DFT results

Task: estimate the DFT (r2SCAN) result for Co3BeSi4 (space group R-3m).
Answer: logarithmic mean energy of the phonons that couple 27.0 meV, London penetration depth without defects in r2SCAN 47 nm, coherence length without defects in r2SCAN 1880 nm and product of λ and the phonons' mean square energy in r2SCAN 397 meV²